Crystal & Space group & Theory & Result \\
\hline
chalcopyrite CdGeAs2 & I-42d & r²SCAN & unit cell volume 404.9 Å³; number of formula units Z 4; volume per atom 25.31 Å³ \\
La$_2$NiO$_6$Zn & R-3, #148 & r²SCAN & unit cell volume (hexagonal axes) 345.0 Å³; number of formula units Z 3; volume per atom 11.50 Å³ \\